Computed values

Crystal & Space group & System & Method & Remark & Cleavage energy [J m⁻²] \\
\hline
Al2InGaTeSe3 & Cm & sheet, 2 layers & PBE+D3(BJ) & - & 0.29 \\
iron monoselenide (FeSe) & P4/nmm & atomically thin sheet, 1-layer & rev-vdW-DF2 & doubtful & 0.38 \\
HfSSe & C2/m & atomically thin sheet, 3 ML & PET-OMat-S+D3(BJ) (machine-learned potential) & - & 0.42 \\
AgBiP2Se6 & R-3 & atomically thin sheet, 1-layer & r2SCAN+D3(BJ) & - & 0.29 \\
Ga2SeTe & R3m & atomically thin sheet, 3 ML & PBE+D3(BJ) & - & 0.34 \\
BiSbSeTe2 & R3m & atomically thin sheet, 2 ML & PET-MAD-S 1.6+D3(BJ) (machine-learned potential) & - & 0.36 \\
2H-stannic sulfide & - & atomically thin sheet, 3 ML & PBE+D3(BJ) & - & 0.33 \\
tetradymite-type Sb2SeTe2 & R-3m & sheet, 1 layer & PBE+D3(BJ) & - & 0.45 \\
niobium(IV) sulfide (NbS2) & P6_3/mmc & atomically thin sheet, 5 ML & PBE+D3(BJ) & - & 0.64 \\
In2SeTe & P3m1 & atomically thin sheet, 2 ML & rev-vdW-DF2 & - & 0.26 \\
GaSbSe2Te & R3m & atomically thin sheet, 3 ML & PBE+D4 & - & 0.52 \\
SeTeV & P-3m1 & atomically thin sheet, 2 ML & PBE+D3(BJ) & - & 0.60 \\
gallium monosulfide (GaS) & P-6m2 & atomically thin sheet, 1-layer & SevenNet-0+D3(BJ) (machine-learned potential) & - & 0.30 \\
CdO2Pb & P4mm & atomically thin sheet, 1-layer & rev-vdW-DF2 & - & 0.32 \\
Ge2S5SbSc & P3m1 & atomically thin sheet, 1-layer & DFT (LDA) & - & 0.33 \\
SSeW & P3m1 & atomically thin sheet, 2 ML & PET-MAD-S 1.6+D3(BJ) (machine-learned potential) & - & 0.48 \\
MoS6TaW & Cm & atomically thin sheet, 2 ML & r2SCAN+D3(BJ) & - & 0.50 \\
MoS6W2 & Cm & atomically thin sheet, 2 ML & PBE+D3(BJ) & - & 0.57 \\
Mo2S6W & Cm & atomically thin sheet, 4 ML & PBE+D3(BJ) & - & 0.58 \\
3R-MoS2 & R3m & sheet, 2 layers & rev-vdW-DF2 & - & 0.53 \\
3R-MoSSe & R3m & sheet, 3 layers & rVV10 & - & 0.55 \\
Cl2HfN2Ti & P2_1/m & atomically thin sheet, 1-layer & rev-vdW-DF2 & - & 0.24 \\
CeI2LaTe & R3m & atomically thin sheet, 1-layer & PBE+D3(BJ) & - & 0.26 \\
BiSSbTe2 & R3m & atomically thin sheet, 1-layer & PBE+D3(BJ) & - & 0.44 \\